First-principles data

SevenNet-l3i5 (machine-learned potential) gives inverse Heusler Mn2CoSi (F-43m) a cell volume V of 178.3 Å³ and a number of formula units Z of 4.